Simulation summary

According to r²SCAN, tetragonal CdRh₂Ge(110) surface (space group P4/mmm) has a surface energy of 1.35 J/m².

According to r2SCAN+rVV10, orthorhombic LaSb₂(001) surface (space group Cmce) (outermost layer Sb, subsurface La) has a surface energy of 1.02 J/m².

According to r²SCAN, orthorhombic Sn₂Nb(011) surface (space group Fddd) has a surface energy of 1.07 J/m².

According to r²SCAN, hexagonal Ag₃F₄(10-10) surface (space group P6₃/m) (outermost layer Ag, subsurface AgF₂) has a surface energy of 0.36 J/m².

According to MACE-MPA-0 (machine-learned potential), trigonal Co₇Ti₅(10-10) surface (space group P-3m1) (8.2 Å thick layer) has a surface energy of 2.29 J/m².

According to r²SCAN, monoclinic InAu₂Ag₂(11-3) surface (space group C2/c) has a surface energy of 0.87 J/m².

At the r²SCAN level, rhombohedral Mn₂Ti₄Mg(01-15) surface (space group R-3m) shows a surface energy of 1.67 J/m².

According to r²SCAN, hexagonal Pt₂Si₃(10-10) surface (space group P6₃/mmc) (outermost layer a half layer of Si, subsurface PtSi) has a surface energy of 1.14 J/m².